Calculated properties

crystal	space group	case	method	remark	ΔH<sub>sol</sub> (elemental solute reference) [eV]
YNi12B6	R-3m	dilute Si solute	r²SCAN	it replaces B; with a chemical potential of -0.95 eV for the replaced atom	-0.85
TaNiB<sub>2</sub>	Pnma	dilute Ir solute	r²SCAN	it replaces Ni; with a chemical potential of -0.46 eV for the replaced atom	0.45